Simulation summary

* chalcopyrite CuInS2 (space group I-42d), electrons: r2SCAN + spin-orbit coupling (remark: The undoped crystal's own electrons and holes change the coefficient by 10 μV/K or more up to 10¹⁸ per cm³ at 600 K and up to 10¹⁹ at 900 K, and the second set's often at heavier doping and lower temperature too. Those values hang on the gap, and on giving electrons and holes the same relaxation time. r2SCAN usually makes a gap too narrow. HSE06 gives these bands a gap of 1.19 eV) Seebeck coefficient at 600 K and a carrier concentration of 1e+18 cm⁻³ -231 μV/K, Seebeck coefficient at 600 K and a carrier concentration of 1e+19 cm⁻³ -129 μV/K, Seebeck coefficient at 600 K and a carrier concentration of 1e+20 cm⁻³ -50 μV/K
* Sr6YGa(BO3)6 (space group R-3, no. 148), hole transport: r2SCAN + spin-orbit coupling (remark: The holes are so heavy that they may hop rather than move in bands, which the calculation assumes) Seebeck coefficient at 600 K and a carrier concentration of 1e+18 cm⁻³ 857 μV/K, Seebeck coefficient at 600 K and a carrier concentration of 1e+19 cm⁻³ 659 μV/K, Seebeck coefficient at 600 K and a carrier concentration of 1e+20 cm⁻³ 460 μV/K, Seebeck coefficient at 600 K and a carrier concentration of 1e+21 cm⁻³ 260 μV/K
* Mg2InVN4 (space group Pmn21), electrons: HSE06 + spin-orbit coupling Seebeck coefficient at 600 K and a carrier concentration of 1e+18 cm⁻³ -776 μV/K, Seebeck coefficient at 600 K and a carrier concentration of 1e+19 cm⁻³ -577 μV/K, Seebeck coefficient at 600 K and a carrier concentration of 1e+20 cm⁻³ -380 μV/K, Seebeck coefficient at 600 K and a carrier concentration of 1e+21 cm⁻³ -185 μV/K
* CsAlCl4 (space group Pnma, no. 62), hole transport: r2SCAN + spin-orbit coupling (remark: The holes are so heavy that they may hop rather than move in bands, which the calculation assumes) Seebeck coefficient at 600 K and a carrier concentration of 1e+18 cm⁻³ 775 μV/K, Seebeck coefficient at 600 K and a carrier concentration of 1e+19 cm⁻³ 577 μV/K, Seebeck coefficient at 600 K and a carrier concentration of 1e+20 cm⁻³ 378 μV/K, Seebeck coefficient at 600 K and a carrier concentration of 1e+21 cm⁻³ 182 μV/K
* ZnIn2SeS3 (space group P1), holes: HSE06 + spin-orbit coupling Seebeck coefficient at 600 K and a carrier concentration of 1e+18 cm⁻³ 616 μV/K, Seebeck coefficient at 600 K and a carrier concentration of 1e+19 cm⁻³ 420 μV/K, Seebeck coefficient at 600 K and a carrier concentration of 1e+20 cm⁻³ 240 μV/K, Seebeck coefficient at 600 K and a carrier concentration of 1e+21 cm⁻³ 117 μV/K
* HgCdSeS (space group R3m, no. 160), hole transport: HSE06 + spin-orbit coupling Seebeck coefficient at 600 K and a carrier concentration of 1e+18 cm⁻³ 540 μV/K, Seebeck coefficient at 600 K and a carrier concentration of 1e+19 cm⁻³ 354 μV/K, Seebeck coefficient at 600 K and a carrier concentration of 1e+20 cm⁻³ 188 μV/K, Seebeck coefficient at 600 K and a carrier concentration of 1e+21 cm⁻³ 77 μV/K
* La2SiO5 (space group C2/c, no. 15), hole transport: r2SCAN + spin-orbit coupling (remark: The holes are so heavy that they may hop rather than move in bands, which the calculation assumes) Seebeck coefficient at 600 K and a carrier concentration of 1e+18 cm⁻³ 788 μV/K, Seebeck coefficient at 600 K and a carrier concentration of 1e+19 cm⁻³ 590 μV/K, Seebeck coefficient at 600 K and a carrier concentration of 1e+20 cm⁻³ 392 μV/K, Seebeck coefficient at 600 K and a carrier concentration of 1e+21 cm⁻³ 197 μV/K
* BiGeF7 (space group P21, no. 4), electrons as charge carriers: HSE06 + spin-orbit coupling Seebeck coefficient at 600 K and a carrier concentration of 1e+18 cm⁻³ -633 μV/K, Seebeck coefficient at 600 K and a carrier concentration of 1e+19 cm⁻³ -436 μV/K, Seebeck coefficient at 600 K and a carrier concentration of 1e+20 cm⁻³ -248 μV/K, Seebeck coefficient at 600 K and a carrier concentration of 1e+21 cm⁻³ -111 μV/K